DFT results

Q: What does r²SCAN+rVV10 shifted to the HSE06 gap give for C17H16N2S [P-1]?
A: The α_direct at λ = 589 nm is 0.00 per μm.

Q: What does r²SCAN shifted to the HSE06 gap give for Sr2HfTcO6 [Fm-3m, no. 225]?
A: The α_direct at λ = 589 nm is 0.00 per μm and the ideal PCE at 0.5 μm absorber thickness (direct transitions only) is 1.8 %.